DFT results

| Formula | Symmetry | Case | Functional | Result |
|---|---|---|---|---|
| In2SnSe | I-42d | (110) surface, 4.5 Å film | HSE | calculated smallest direct gap 1.791 eV |
| MnNi6Al | P4/mmm | - | r²SCAN | plasma frequency 5.14 eV; rms Fermi velocity 4.60 ×10⁵ m/s; resistivity times mean free path 10.1 ×10⁻¹⁶ Ω m²; lowest plasma frequency 5.13 eV; highest plasma frequency 5.15 eV; resistivity times mean free path along best axis 10.0 ×10⁻¹⁶ Ω m² |